{"compound": "NiAgCu6", "space_group": "Pmm2", "method": "r²SCAN", "volume of the unit cell [Å³]": 96.72, "number of formula units Z": 1}
{"compound": "Cd3ZnTe4", "space_group": "R3m", "method": "AM05", "cell volume (hexagonal axes) [Å³]": 800.8, "number of formula units Z": 3}
{"compound": "In5GaAl4Sb10", "space_group": "Pm", "method": "PET-OMAD-S (machine-learned potential)", "conventional cell volume [Å³]": 634.2, "number of formula units Z": 1}
{"compound": "zinc-blende GaP", "space_group": "F-43m", "method": "PBE+D3(BJ)", "volume of the unit cell (8 atoms) [Å³]": 163.0}
{"compound": "MnTlOF3", "space_group": "P21", "method": "PBE+U", "unit-cell volume (12 atoms) [Å³]": 179.8}
{"compound": "Nb6GaSn", "space_group": "Pm-3", "method": "GGA-PBEsol", "cell volume [Å³]": 139.6, "number of formula units Z": 1, "volume per atom [Å³]": 17.45}
{"compound": "IrO2F2", "space_group": "P21/c", "method": "r2SCAN+rVV10", "cell volume [Å³]": 115.0, "number of atoms in the cell": 10}
{"compound": "Cu3ScS3", "space_group": "P21/m", "method": "HSE", "unit cell volume [Å³]": 235.9, "number of formula units Z": 2, "volume per atom [Å³]": 16.85}
{"compound": "TaNbP2", "space_group": "C2", "method": "LDA", "conventional cell volume [Å³]": 366.5, "number of formula units Z": 6}
{"compound": "Ge3Si", "space_group": "R3m", "method": "GFN1-xTB (tight binding)", "unit cell volume (hexagonal axes) [Å³]": 284.8, "number of formula units Z": 3, "volume per atom [Å³]": 23.73}
{"compound": "Mg2Au8Ge", "space_group": "Immm", "method": "r²SCAN", "cell volume (Z = 2) [Å³]": 393.1, "volume per atom [Å³]": 17.87}
{"compound": "Ta2TiC3", "space_group": "I4/mmm", "method": "GGA-PBEsol", "unit cell volume (12 atoms) [Å³]": 127.6}
{"compound": "C15 HfV2", "method": "PET-OMat-S (machine-learned potential)", "unit cell volume (Z = 8) [Å³]": 390.6}
{"compound": "ordered In0.5Al0.5Se", "space_group": "C2/c", "method": "vdW-DF-C09", "remark": "doubtful", "unit-cell volume (16 atoms) [Å³]": 401.4}
{"compound": "TiPt2S3Se3", "space_group": "P3m1", "method": "vdW-DF", "unit cell volume [Å³]": 203.7, "number of formula units Z": 1}
{"compound": "InAlAsSb", "space_group": "Pmm2", "method": "GGA-PBE", "cell volume V [Å³]": 117.9, "number of formula units Z": 1}
{"compound": "Cd8Zn4SeS7Te4", "space_group": "P1", "method": "GGA-PBEsol", "conventional cell volume (24 atoms) [Å³]": 620.4}
{"compound": "MnGaB", "space_group": "Cmmm", "method": "r²SCAN", "unit cell volume [Å³]": 129.4, "number of formula units Z": 4}
{"compound": "Nb3Mo3PtAl", "space_group": "R3", "method": "r2SCAN+SOC", "unit cell volume (hexagonal axes) [Å³]": 390.6, "number of formula units Z": 3}
{"compound": "BiNbS2", "space_group": "P-6m2", "method": "r2SCAN+rVV10", "conventional cell volume [Å³]": 86.60, "number of atoms in the cell": 4}
{"compound": "Re", "space_group": "Fm-3m", "method": "EAM (force field)", "unit cell volume [Å³]": 59.17, "number of atoms in the cell": 4}
{"compound": "Hg4STe3", "space_group": "R3m", "method": "r²SCAN", "cell volume (hexagonal axes) [Å³]": 793.1, "number of formula units Z": 3}
{"compound": "KMg3ZnAsO3", "space_group": "Amm2", "method": "SevenNet-0 (machine-learned potential)", "volume of the unit cell (Z = 2) [Å³]": 335.2}
{"compound": "MgBe2N2", "space_group": "P-3m1", "method": "HSE", "unit cell volume (Z = 1) [Å³]": 37.60, "volume per atom [Å³]": 7.520}